{"formula": "P-4m2 InGaP2(100) [zincblende (110)] on F-43m CuBr(110)", "xc": "HSE06", "remark": "not checked against measurements", "VBM of InGaP2 relative to CuBr [eV]": 0.11, "CBM of InGaP2 relative to CuBr [eV]": -0.27}
{"formula": "rhombohedral Al3Cs2F12Na", "sg": "R-3m, No. 166", "xc": "HSE06", "calculated band gap Eg [eV]": 9.45}
{"formula": "WSi2N4/CdPSe3 vdW heterojunction", "xc": "r2SCAN+rVV10", "interlayer binding energy per unit area [meV Å⁻²]": 15.84, "interlayer spacing [Å]": 3.403, "interface dipole [eV]": -0.102}
{"formula": "tetragonal CaPd6Zr", "sg": "P4/mmm, No. 123", "xc": "r2SCAN", "mean Bader atomic volume of calcium [Å³]": 11.5, "mean Bader atomic volume of zirconium [Å³]": 12.4, "mean Bader atomic volume of palladium [Å³]": 18.1}